{"formula": "Sn2CdAs2", "sg": "R-3m", "xc": "r2SCAN+rVV10+SOC", "unit cell volume (hexagonal axes) [Å³]": 363.1, "number of atoms in the cell": 15}